With PBEsol, we obtain for LaVSe4 (I41/a) a cell volume (24 atoms) of 628.5 Å³.

Calculations on CdTi$_{4}$ON$_{2}$ (P-6m2, no. 187) with r2SCAN yield a cell volume (Z = 1) of 95.28 Å³.